Simulation summary

* orthorhombic Ta4ReWMnCu (No. 25): HSE06 conventional cell volume 375.1 Å³, number of atoms in the cell 24
* orthorhombic InAgO (No. 67): LDA cell volume (12 atoms) 205.7 Å³
* ScGaBN3 (P-3m1): r²SCAN volume of the conventional unit cell 129.1 Å³, number of atoms in the cell 12
* Cd3S2Te (P3m1): Stillinger-Weber (force field) conventional cell volume (Z = 1) 165.6 Å³